Calculated properties

HSE06 gives NaS3Ta (C2/c) a calculated direct gap E_g^dir of 2.25 eV, a calculated band gap with SOC of 2.19 eV and a calculated E_g^dir (with SOC) of 2.24 eV.
r2SCAN predicts that BeIn2S4 (I-42m) has a modulus of elasticity in shear of 24 GPa and a Young's modulus E of 62 GPa.